{"formula": "Zr3Ba4O10", "sg": "I4/mmm", "case": "fluorine-for-oxygen substitution, Wyckoff site 4e at 0, 0, 0.21, growth conditions giving the lowest defect formation energy", "xc": "r2SCAN with HSE06 band edges", "remark": "further charges may be stable", "formation energy with the Fermi level at midgap [eV]": -1.31}
{"formula": "InCuGeSe4", "sg": "I-4", "case": "electrons", "xc": "HSE06 + SOC", "Seebeck coefficient at room temperature and a carrier concentration of 1e+18 cm⁻³ [μV/K]": -275, "Seebeck coefficient at room temperature and a carrier concentration of 1e+19 cm⁻³ [μV/K]": -109, "Seebeck coefficient at room temperature and a carrier concentration of 1e+20 cm⁻³ [μV/K]": -41}
{"formula": "C9H12BrNO3S", "sg": "P-1", "xc": "r2SCAN + SOC", "valence-band spin splitting Δ_v [meV]": 0.00, "valence-band spin-splitting strength α_v [eV Å]": 0.00, "energy separation of the spin-split conduction bands [meV]": 0.00, "conduction-band spin-splitting coefficient α [eV Å]": 0.00}
{"formula": "Ni13Al4Sb2Si2O28", "sg": "C2/m", "xc": "r2SCAN+U", "E_form [eV atom⁻¹]": -1.94}
{"formula": "SiPN3", "sg": "Cc", "xc": "r²SCAN", "bulk modulus K [GPa]": 148}
{"formula": "potassium metavanadate (KVO3)", "sg": "P4mm", "case": "(211) facet", "xc": "r2SCAN+rVV10", "remark": "may be polar", "surface energy γ [J m-2]": 0.63}
{"formula": "In2SrAs2", "sg": "P6_3/mmc", "xc": "HSE06 with spin-orbit coupling where it matters, averaged at 300 K, over all directions", "average hole effective mass (HSE06) [m_0]": 0.10}
{"formula": "Ag8Sb", "sg": "I4/mmm", "xc": "r²SCAN", "bulk modulus K [GPa]": 96}
{"formula": "Ga2Co5Fe", "sg": "I4/mmm", "xc": "r²SCAN", "net magnetization [μB per atom]": 1.36}
{"formula": "Ga3LaCa", "sg": "Cmcm", "xc": "r²SCAN", "real permittivity ε′ at 633 nm": 5.5, "absorptive part ε_2 of the complex permittivity for 633 nm light": 19}
{"formula": "AuCs3Si4", "sg": "Pmmn", "case": "temperature: 300", "xc": "Boltzmann equation in r2SCAN", "orientationally averaged κ_lat at room temperature from r2SCAN [W m⁻¹ K⁻¹]": 0.50, "lattice thermal conductivity along the least conductive direction at room temperature (BTE, r2SCAN) [W m⁻¹ K⁻¹]": 0.35, "lattice thermal conductivity anisotropy ratio κ_max/κ_min at room temperature (BTE, r2SCAN)": 1.96, "⟨Γ/ω⟩ (phonon BTE, r2SCAN, 300 K) [%]": 5.06, "relative coherence contribution to the lattice thermal conductivity at room temperature (BTE, r2SCAN) [%]": 13.23}
{"formula": "MgGa2Te2Se2", "sg": "C2", "xc": "GGA-PBEsol", "mean separation ⟨d⟩ between tellurium and its 3 closest neighbors [angstrom]": 2.677, "mean separation ⟨d⟩ between selenium and its 3 closest neighbors [angstrom]": 2.492}
{"formula": "HfNi2B4", "sg": "Immm", "xc": "r²SCAN", "volume magnetization μ_0M [T]": 0.068, "P(E_F) [%]": -6}
{"formula": "CaSrBa2Te4", "sg": "P2/m", "xc": "r2SCAN+rVV10", "bulk modulus K [GPa]": 35}
{"formula": "Cs2LiCmI6", "sg": "Fm-3m", "xc": "r2SCAN+rVV10", "mean atomic volume [Å³ per atom]": 42.6}
{"formula": "SnCN2", "sg": "R-3m", "case": "lattice fixed to that of ZnCN2", "xc": "GGA-PBEsol", "theoretical E_gap [eV]": 0.00}